1. R-3 CrGeTe3(0001) on R-3m KDyS2(0001): r2SCAN+rVV10 with HSE06 band edges (remark: 4f levels left out) conduction band step from KDyS2 to CrGeTe3 -2.70 eV
2. Mg2Ge(111) on top of cubic C(111): r2SCAN+rVV10 with HSE06 band edges conduction band step from C to Mg2Ge -3.81 eV
3. GaAs(100) on top of BeTe(100), fit 2: r2SCAN+rVV10 with HSE06 band edges (remark: this method missed its lab check) conduction band step from BeTe to GaAs -1.07 eV
4. cubic GaN(100) on top of SiC(100) (F-43m), fit 2: r2SCAN+rVV10 with dielectric-dependent hybrid r2SCAN band edges (remark: this method missed its lab check) conduction band step from SiC to GaN 0.41 eV [observed: the interface of SiC with GaN: conduction band offset = 0.62 eV (in size, on 6H-SiC, type-II)]